Simulation summary

Within r2SCAN, Fe4Ni15Rh [P4/mmm, #123] is found to have a magnetisation μ_0M of 1.30 T and a spin polarization of the density of states at the Fermi level of -61 %.
Within r2SCAN, CaCd3O4 [Cmmm, #65] is found to have a calculated density of 6.95 g/cc, an energy above the convex hull of competing phases of 3 meV atom⁻¹ and an E_coh per atom of 3.84 eV atom⁻¹.
A (10-12) slab of tantalum carbide [P6_3/mmc, #194] was studied in r2SCAN, where its E_vac − E_F equals 3.68 eV. In experiments on TaC (Fm-3m), the work function is 3.93 eV (298 K).
YInS3 [P21/m] was studied in r²SCAN+rVV10, where its average frequency weighted by the Y partial VDOS equals 145 cm⁻¹, its average frequency weighted by the In partial VDOS equals 117 cm⁻¹ and its average frequency weighted by the S partial VDOS equals 230 cm⁻¹.
Within r2SCAN, Sr2MgPuS5 [Cmc2_1, #36] is found to have a ΔE_hull of 38 meV atom⁻¹, an E_coh per atom of 4.63 eV atom⁻¹, a calculated density of 4.56 g/cc and an E_form (SOC) of -2.051 eV atom⁻¹.
Within r²SCAN with HSE06 band edges, a Zr substitutional on Sc (Zr_Sc) in cubic scandium oxide [Ia-3, #206] (lattice site 8a (0 0 0), growth environment most favourable for its incorporation) is found to have a formation energy (E_F = E_g/2) of -1.37 eV.
CuGeP2 [I-42d, #122] was studied in HSE12, where its D(E) averaged from about 0.2 eV below to about 0.2 eV above E_F equals 0.404 states/eV per atom.
amorphous As50Se34Te16 was studied in r²SCAN+rVV10 (remark: a learned potential made the glass), where its vibrational specific heat (harmonic, T = 100 K) equals 0.211 J/g·K, its vibrational specific heat (harmonic, T = 150 K) equals 0.248 J/g·K, its vibrational specific heat (harmonic, T = 200 K) equals 0.266 J/g·K, its vibrational specific heat (harmonic, T = 250 K) equals 0.276 J/g·K, its vibrational specific heat (harmonic, T = 300 K) equals 0.281 J/g·K and its vibrational specific heat (harmonic, T = 400 K) equals 0.287 J/g·K.